Simulation summary

1. diamond (C), substitutional Cu dopant: hybrid DFT (HSE06) relaxation energy for electron capture in charge state 0 0.17 eV, mean energy of the phonons coupled to electron capture by a center of charge 0 99 meV, S (Huang–Rhys, lower bound) for e⁻ capture at q = 0 1.7